DFT results

Calculations on the (001) surface of Ti-W compound TiW3 (Immm, orthorhombic) (TiW-terminated, with W beneath) with r²SCAN yield a vacuum work function of 4.74 eV.

With r²SCAN, we obtain for a thin film exposing the (010) face of TaPt2Si3 (tantalum platinum silicide) (thickness t ≈ 9 Å (ordered-cell indices), Hf substitution at the outermost Ta sites) a vacuum work function of 4.02 eV.

Calculations on the (11-20) surface of BaTiH4 (barium titanium hydride) (R-3m, rhombohedral) (8.6-Å-thick slab) with GGA-PBEsol yield a vacuum work function of 1.74 eV.

With SCAN+rVV10, we obtain for a thin film exposing the (001) face of Sc-Ni-Al compound ScNiAl2 (thickness ≈ 13 Å, Sn substituted for the outermost Al) a vacuum work function of 4.65 eV.

With r²SCAN, we obtain for the (10-10) surface of Ba-Pt compound BaPt5 (P6/mmm, hexagonal) (Pt-terminated, with 2 Pt beneath) a vacuum work function of 5.71 eV.

Calculations on the (001) surface of Zr-Pt-Pd compound ZrPtPd2 (Cmcm, orthorhombic) (6.9-Å-thick slab) with SOGGA yield a vacuum work function of 4.92 eV.

Calculations on the (001) surface of Hf-Bi compound Hf5Bi4 (I4/m, tetragonal) (7.6-Å-thick slab) with BEEF-vdW yield a vacuum work function of 4.35 eV.

With GGA-PBEsol, we obtain for the (10-10) surface of MgLaPd2Ge2 (magnesium lanthanum palladium germanide) (P-3m1, trigonal) (11.2-Å-thick slab) a vacuum work function of 4.46 eV.

With r²SCAN, we obtain for an ordered Sc3.5In1.5N(010) slab (Cmmm, orthorhombic) a vacuum work function of 3.61 eV.

Calculations on the (20-1) surface of YC (C2/m) with r2SCAN+rVV10 yield a vacuum work function of 3.76 eV.

Calculations on the (111) surface of LaMgZn2 (Fm-3m) (ending in half a plane of Zn over La) with r²SCAN yield a vacuum work function of 3.06 eV.

With r²SCAN, we obtain for the (10-11) surface of Mg-Pd-Au compound Mg4Pd3Au (R-3m, rhombohedral) (Mg-terminated, with Pd, Mg, Pd, Mg and Pd beneath) a vacuum work function of 3.50 eV.

Calculations on the (001) surface of Cr4As3 (chromium arsenide) (Cm, monoclinic) (Cr-terminated, with As beneath) with r²SCAN yield a vacuum work function of 3.75 eV.

With GGA-PBEsol, we obtain for the (101) surface of La2PdO2 (lanthanum palladium oxide) (I4/mmm, tetragonal) (11.3-Å-thick slab) a vacuum work function of 2.11 eV.

Calculations on the (11-20) surface of Sc-Pd-Zn compound ScPd2Zn3 (P6/mmm, hexagonal) (ScPd2Zn-terminated, with 2 Zn beneath) with r²SCAN yield a vacuum work function of 3.81 eV.

Calculations on the (001) surface of Sc-Zr-Zn compound Sc5ZrZn4 (P4/mmm, tetragonal) (Zn-terminated, with Sc and Zr beneath) with r²SCAN yield a vacuum work function of 4.12 eV.

With HSE, we obtain for the (010) surface of Sc2Ru3Al (Cmmm) (6.6 Å film) (remark: doubtful) a vacuum work function of 4.37 eV.

Calculations on the (11-1) surface of Tb-Ir-Hg compound Tb2Ir2Hg (C2/c, monoclinic) with r²SCAN yield a vacuum work function of 3.58 eV.

Calculations on the (10-13) surface of VCrB4 (vanadium chromium boride) (P6/mmm, hexagonal) with r²SCAN yield a vacuum work function of 4.77 eV.

With r²SCAN, we obtain for the (311) surface of Sc5Se2 (scandium selenide) (C2/c, monoclinic) a vacuum work function of 3.25 eV.

With r²SCAN, we obtain for the (101) surface of Mg-Ni-Pt compound Mg5NiPt6 (Immm, orthorhombic) a vacuum work function of 3.95 eV.

Calculations on the (101) surface of Ta-W compound TaW3 (Immm, orthorhombic) (W-terminated, with W and Ta beneath) with r²SCAN yield a vacuum work function of 3.79 eV.

Calculations on a rock-salt indium monophosphide(210) slab (Fm-3m, cubic) with r²SCAN yield a vacuum work function of 4.66 eV. As measured, InP (zincblende, F-43m) has a work function of 4.7 eV (300 K).

With r²SCAN, we obtain for a (101) film of V8Pt (about 11 Å thick ({310} on the underlying cubic axes)) a vacuum work function of 3.77 eV.